Computed values

When Ru1 Se1 Te1 (P2_13, no. 198) is calculated with DFT-r2SCAN, the unit cell volume is 240.0 Å³ and the number of atoms in the cell is 12.
When α-Ti (P63/mmc) is calculated with PW91, the unit cell volume is 34.46 Å³ and the number of atoms in the cell is 2.